DFT results

r²SCAN gives Sc<sub>2</sub>Rh<sub>3</sub>Ga<sub>2</sub> (C2/m, #12) a cell volume of 225.0 Å³ and a number of atoms in the cell of 14.
r²SCAN+rVV10 gives InGaSe<sub>3</sub> (Cmc2<sub>1</sub>, #36) a unit cell volume (Z = 4) of 512.2 Å³.
r²SCAN gives Ra<sub>2</sub>LuPoO<sub>6</sub> (Fm-3m, #225) a conventional cell volume of 657.2 Å³ and a number of formula units Z of 4.
PET-OMat-S (machine-learned potential) gives InGa<sub>5</sub>P<sub>6</sub> (Pmm2, #25) a unit cell volume of 260.7 Å³ and a number of formula units Z of 1.
HISS predicts that ZrPtCuAl (F-43m, #216) has a cell volume V of 252.8 Å³ and a number of atoms in the cell of 16.
r²SCAN predicts that CaPd<sub>2</sub>Au<sub>3</sub> (P6/mmm, #191) has a unit cell volume (6 atoms) of 117.2 Å³ and a volume per atom of 19.54 Å³.
BEEF-vdW gives Hg<sub>2</sub>Zn<sub>4</sub>SeTe<sub>5</sub> (P3m1, #156) a cell volume of 380.7 Å³ and a number of formula units Z of 1.
r²SCAN gives KNa<sub>2</sub>AuO<sub>2</sub> (Pnnm, #58) a volume of the conventional unit cell of 214.4 Å³, a number of atoms in the cell of 12 and a volume per atom of 17.87 Å³.